First-principles data

According to r²SCAN, Sr7H12Br2 (space group P-6) has an electronic contribution to the dielectric constant of 3.77, an ionic dielectric constant ε_ion of 5.75, a RI of 1.94, a n_max − n_min of 0.021, a reflectance in the transparent region below the gap of 0.102 and a high-frequency polarizability α_∞ of 40.1 Å³ per formula unit.

At the r2SCAN+U level, Np2O2BrCl (space group P4mm) shows an electric field gradient V_zz at O of -0.54 ×10²¹ V/m², a quadrupole asymmetry parameter for oxygen of 0.26, a magnitude of the O quadrupole coupling constant of 0.336 MHz, a maximum oxygen nuclear quadrupole resonance (NQR) frequency of 0.099 MHz, an electric field gradient V_zz at Br of -0.91 ×10²¹ V/m² and a quadrupole asymmetry parameter for bromine of 0.87.